Simulation summary

When ZnAl2SnN4 (I-42m) is calculated with DFT (r2SCAN), the ΔE_f is -0.83 eV per atom. We ran r2SCAN+rVV10 on AlS3Si (No. 162) and found that its elastic stiffness constant C11 is 174 GPa, its elastic stiffness constant C12 is 42.8 GPa, its elastic stiffness constant C13 is 6.7 GPa, its elastic stiffness constant C33 is 33.1 GPa, its elastic stiffness constant C44 is 4.6 GPa and its elastic stiffness constant C15 is 2.3 GPa.